Computed values

Calculations on the (010) surface of Sc3Co2Ge3 (space group Cmcm, no. 63) (terminated by 2 Sc over 2 Ge) with r2SCAN meta-GGA yield an E_vac − E_F of 3.41 eV.
With HSE06 hybrid DFT, we obtain for Na2UZr2Se6 (space group C2/m, no. 12) a computed electronic band gap of 0.00 eV.
With r²SCAN+rVV10, we obtain for K2Tl2PbCl6 (space group C2/m) an energy spacing of the two uppermost valence bands of 0.42 eV.
With r2SCAN meta-GGA, we obtain for the (001) surface of Tc2P3 (space group C2/m) (ending in TcP over P) a surface energy per unit area of 1.53 J m⁻².
Calculations on Ag6Zn2Al3 (space group R-3m, no. 166) with r2SCAN meta-GGA yield an absorption cross section per unit volume of a small sphere in water from 400 to 700 nm of 11 μm²/μm³ and an absorption cross section per unit volume of a small sphere in water from 700 to 1350 nm of 2.1 μm²/μm³.
With r²SCAN+U, we obtain for Zn2V3O8 (space group C2/m, no. 12) a total magnetic moment per atom of 0.00 μB per atom.
With HSE06 hybrid DFT, we obtain for bismuth selenide (space group C2/m, no. 12) a computed 1L band gap of 1.74 eV.
With r²SCAN+rVV10, we obtain for glassy Si0.76Zr0.15Al0.09O1.96 (remark: a learned potential made the glass; the cells have voids) a mean Z*_Al of 2.66 e, a mean Z*_O of -1.73 e, a mean Z*_Si of 3.30 e and a mean Z*_Zr of 4.25 e.